Calculated properties

Q: What does r2SCAN meta-GGA give for a (10-11)-oriented Mg2CdO3 surface (No. 164) (top layer a half layer of Cd, then O)?
A: The empty surface states below conduction bottom is 0.71 eV and the tensile surface stress averaged over directions is 2.0 N/m.

Q: What does r2SCAN meta-GGA give for a (100)-oriented Ba2ScO3F surface (No. 107) (top layer Ba2ScO3F, then Ba2ScO3F)?
A: The empty surface states below conduction bottom is 0.70 eV and the tensile surface stress averaged over directions is 0.9 N/m.

Task: estimate the r2SCAN meta-GGA result for a (10-10)-oriented BiHfSbO6 surface (No. 163) (top layer Sb (out of HfSb), then a half layer of O, a half layer of O, Hf (out of HfSb) and Bi2O4).
Answer: empty surface states below conduction bottom 1.24 eV and tensile surface stress averaged over directions -1.3 N/m

Q: What does r2SCAN+U give for the (001) surface of alpha-VO(TeO3) (top layer O, then OTe)?
A: The empty surface states below conduction bottom is 0.12 eV and the tensile surface stress averaged over directions is 1.3 N/m.

Task: estimate the r2SCAN meta-GGA result for a (010)-oriented CuNbO3F surface (No. 2) (top layer O, then Cu).
Answer: empty surface states below conduction bottom 0.54 eV and tensile surface stress averaged over directions 1.1 N/m

Task: estimate the r2SCAN+U result for a (10-2)-oriented Tutton's salt Cs2Mn(SO4)2·6H2O surface (top layer H, then H and H).
Answer: empty surface states below conduction bottom 0.12 eV and tensile surface stress averaged over directions 0.3 N/m

Q: What does r2SCAN meta-GGA give for the (01-13) surface of Ca3Cu2Zn2P4 (P-3m1) (ending in Zn over P)?
A: The empty surface states below conduction bottom is 0.17 eV and the tensile surface stress averaged over directions is 0.1 N/m.

Task: estimate the r2SCAN+U result for a (110)-oriented NaGe2VO6 surface (No. 15) (top layer GeO, then O).
Answer: empty surface states below conduction bottom 0.83 eV and tensile surface stress averaged over directions 1.4 N/m

Q: What does r2SCAN meta-GGA give for a (60-1)-oriented CuMg4O5 surface (No. 12) (top layer CuMg4O5, then CuMg4O5)?
A: The empty surface states below conduction bottom is 0.58 eV and the tensile surface stress averaged over directions is 5.2 N/m.